formula & symmetry & case & functional & remark & result \\
\hline
HfTiB4 & Immm, #71 & - & optB86b-vdW & - & volume 9.3 Å³ per atom \\
SiSbH & R3m, #160 & - & r2SCAN+D3(BJ) & doubtful: two programs disagree under rev-vdW-DF2 & lattice constant c 14.92 Å \\
YZrZn17 & R3m, #160 & - & r2SCAN & - & colour CIELAB (L*) 80; colour CIELAB (a*) 2; colour CIELAB (b*) -4; colour CIELAB (C*) 4 \\
inverse spinel MgGa2O4 & Imma, #74 & O_i defect, in the growth limit that most favours this defect & r2SCAN with HSE06 band edges & further charges may be stable & formation energy with Fermi level in mid gap 3.73 eV \\
Y3Mg3AgAl2 & P-62m, #189 & - & r2SCAN & - & bulk modulus 61 GPa \\
YSF & Pnma, #62 & at a temperature of 300 K & r2SCAN & - & cubic forces at classical thermal displacements percent of harmonic 17; four phonon percent of heat carrying phonons scattering 15; tunnelling percent of conductivity 6 \\
La8CoRuIr2 & P2/m, #10 & - & r2SCAN & - & states at Fermi level with spin-orbit coupling 0.75 per eV per atom; cohesive energy with spin-orbit coupling 4.91 eV/atom \\
Sr2InGaS5 & Cmc2_1, #36 & - & r2SCAN & - & mean Bader basin volume (Sr) 18.7 Å³; mean Bader basin volume (In) 15.7 Å³; mean Bader basin volume (Ga) 12.3 Å³; mean Bader basin volume (S) 29.1 Å³ \\
Na5PuO5 & C2/m, #12 & - & r2SCAN+U & - & sizes of spin moments (with spin-orbit coupling, Pu) 2.59 μB \\
RuCo8 & I4/mmm, #139 & - & PBEsol+DMFT & - & largest lasting moment of a d shell in the paramagnet 0.697 μB; largest instantaneous moment of a d shell 1.621 μB; mass enhancement of the quasiparticles 2.127 \\
SnVS4 & P-3m1, #164 & - & LDA & - & net moment 0.16 μB per atom \\
Cs5S3 & I4/m & - & r2SCAN+rVV10 & - & volume 37.1 Å³ per atom \\